First-principles data

formula & space group & theory & remark & result \\
\hline
Cs$_{3}$TlF$_{6}$ & P2$_{1}$/c & r²SCAN & - & volume of the conventional unit cell (20 atoms) 471.8 Å³ \\
AgCu$_{2}$Sn$_{2}$ & P-6m2 & HSE & - & volume of the unit cell 98.91 Å³; number of formula units Z 1 \\
Cs$_{2}$Li$_{2}$Cu$_{2}$Te$_{3}$ & I-4m2 & HSE06+D3 & - & conventional cell volume 470.3 Å³; number of atoms in the cell 18 \\
B2 rhodium aluminide & - & r²SCAN & - & unit-cell volume 26.40 Å³; number of atoms in the cell 2 \\
graphane (CH) & P-3m1 & DFT-LDA & - & cell volume V (Z = 2) 24.33 Å³ \\
Ir$_{2}$Co$_{3}$ & Immm & CHGNet 0.3.0 (machine-learned potential) & - & cell volume (Z = 2) 123.0 Å³ \\
SrCaTiSnO6 & P4mm & GGA-PBEsol & - & unit cell volume (10 atoms) 125.3 Å³ \\
V2O3 & Pbca & r2SCAN+U & - & volume of the conventional unit cell 400.0 Å³; number of formula units Z 8 \\
GdAgO & P4/nmm & MACE-MPA-0 (machine-learned potential) & - & unit-cell volume 116.3 Å³; number of formula units Z 2 \\
t-zirconia & - & GGA-PBE & - & volume of the conventional unit cell 69.55 Å³; number of formula units Z 2 \\
GeSn$_{3}$O$_{8}$ & Pmmm & GGA-PBEsol & - & cell volume 138.6 Å³; number of formula units Z 1 \\
2H-CuAlO2 & P63/mmc & GGA-PBEsol & - & unit cell volume (8 atoms) 79.42 Å³ \\
Zn$_{2}$SnGeP$_{4}$ & I-4 & r²SCAN & - & volume of the unit cell 339.7 Å³; number of formula units Z 2 \\
BaSrS4 & C2/m & r2SCAN+rVV10 & - & cell volume V 334.4 Å³; number of formula units Z 2; volume per atom 27.87 Å³ \\
ZrTaRu & I4mm & GGA-PBEsol & - & conventional cell volume 103.7 Å³; number of atoms in the cell 6 \\
Nb$_{3}$V$_{2}$Ru & Cmmm & r²SCAN & - & conventional cell volume (Z = 2) 188.3 Å³ \\
Zr$_{4}$Co$_{2}$In$_{5}$ & P2/m & GGA-PBE & - & conventional cell volume (11 atoms) 226.3 Å³ \\
Hf & Im-3m & PET-MAD-S 1.6 (machine-learned potential) & - & volume of the conventional unit cell 44.13 Å³; number of atoms in the cell 2 \\
GaAlBP$_{3}$ & C222$_{1}$ & PET-MAD-S 1.6 (machine-learned potential) & - & unit-cell volume (Z = 4) 409.1 Å³ \\
Hg$_{3}$TeI$_{4}$ & P1 & r²SCAN & - & unit cell volume 329.9 Å³; number of formula units Z 1 \\
Y$_{3}$IrO$_{6}$ & R-3 & HSE & - & unit cell volume (hexagonal axes, 60 atoms) 819.0 Å³ \\
Ru3IrCo3 & R3m & r²SCAN & doubtful & volume of the conventional unit cell (hexagonal axes) 269.2 Å³; number of atoms in the cell 21 \\
NbTiPtSe$_{6}$ & P3m1 & r2SCAN+D3(BJ) & - & conventional cell volume (Z = 1) 198.2 Å³; volume per atom 22.03 Å³ \\
SnAs$_{4}$Se$_{7}$ & P-3m1 & DFT-LDA & - & volume of the conventional unit cell 264.4 Å³; number of atoms in the cell 12 \\